Pt2Pd5Ni2 in No. 12
functional: r2SCAN
magnetisation μ_0M: 0.39 T
P(E_F): -56 %

CrMnNa2Te4 in No. 10
functional: r²SCAN+rVV10
magnetisation μ_0M: 0.39 T
P(E_F): 99 %